Calculations on Tb11CdAuGe8Si3O42 [P-3m1] (element: Ge) with PBEsol, harmonic yield a one-dimensional root mean square displacement of germanium atoms at 298 K (PBEsol) of 0.053 Å.